First-principles data

With r²SCAN+U, we obtain for CsRb2NpBr6 (space group P21/c) a unit cell volume of 853.2 Å³ and a number of formula units Z of 2.